Li₃VO₄ (lithium orthovanadate) (I4̄2m) by PET-OMat-S (machine-learned potential) → volume of the conventional unit cell (16 atoms) 175.4 Å³
Y₂GaTaO₇ (Imma) by r2SCAN+rVV10 → cell volume 525.8 Å³, number of formula units Z 4
Au₄In₃Sn₂Sb (P3m1) by GGA-PBEsol → volume of the unit cell (10 atoms) 233.4 Å³
Sr₂Au₃Ge (R3̄m) by HISS → conventional cell volume (hexagonal axes) 412.0 Å³, number of atoms in the cell 18, volume per atom 22.89 Å³
Ca₃LaH₉ (Cm) by r²SCAN → volume of the unit cell 995.3 Å³, number of formula units Z 6
K₂NaRhH₆ (P3̄m1) by r²SCAN → unit cell volume 165.0 Å³, number of atoms in the cell 10, volume per atom 16.50 Å³
ZrNbB₄ (P6/mmm) by r²SCAN → unit cell volume 58.32 Å³, number of formula units Z 1
SrCd (Pm3̄m) by r²SCAN → unit cell volume 65.88 Å³, number of atoms in the cell 2, volume per atom 32.94 Å³
Mg2Sb2O7 (P-1) by r²SCAN (remark: doubtful) → unit-cell volume 269.7 Å³, number of formula units Z 2, volume per atom 12.26 Å³
NaLiLaScTe₄ (P2/m) by GGA-PBEsol → unit cell volume 232.1 Å³, number of atoms in the cell 8, volume per atom 29.01 Å³
NpPd₂Si₂ (I4/mmm) by DFT-LDA (remark: not the ground state) → volume of the conventional unit cell 161.2 Å³, number of atoms in the cell 10
MgV4W5 (P4/mmm) by r²SCAN → cell volume (10 atoms) 150.3 Å³
GeSi₅ (Imm2) by r²SCAN → cell volume V 245.9 Å³, number of formula units Z 2
HfAl₃Si (Cmcm) by r²SCAN → unit cell volume 2808 Å³, number of atoms in the cell 160
GaAl4P5 (Cm) by GGA-PBE → volume of the unit cell 417.2 Å³, number of formula units Z 2
V6Pt7 (R-3m) by PET-OMat-S (machine-learned potential) → unit cell volume (hexagonal axes) 609.0 Å³, number of formula units Z 3